{"compound": "IrNi4Sc5", "space_group": "P4/mmm", "method": "r²SCAN", "enthalpy of formation [eV atom⁻¹]": -0.60}
{"compound": "Cs2Te", "space_group": "Fm-3m", "method": "AFQMC on the volume (with the RPA's size correction and r²SCAN+rVV10's curve)", "volume from auxiliary-field quantum Monte Carlo [A^3/atom]": 57.80, "auxiliary-field QMC bulk modulus B [GPa]": 12}
{"compound": "LaScIr4", "space_group": "F-43m", "method": "r²SCAN", "La 5d projected DOS at the Fermi level (states/eV per La atom)": 0.44, "La 4f projected DOS at the Fermi level (states/eV per La atom)": 0.031, "Sc 3d projected DOS at the Fermi level (states/eV per Sc atom)": 0.23, "Ir 5d projected DOS at the Fermi level (states/eV per Ir atom)": 0.47}
{"compound": "ZnPbSSe", "space_group": "P63mc", "system": "at 3 gigapascals", "method": "LDA", "remark": "without LO-TO splitting", "ω_max(Γ) [cm⁻¹]": 302}